Formula & Space group & Functional & Cell volume [Å³] & Number of formula units Z & Volume per atom [Å³] \\
\hline
orthorhombic Sc$_{2}$GaN$_{3}$ & Immm, orthorhombic & DFT-LDA & 125.3 & 2 & 10.45 \\